When K6YbI8 (space group Fm-3m) is calculated with r²SCAN+rVV10, the conventional cell volume (60 atoms) is 2689 Å³ and the volume per atom is 44.81 Å³.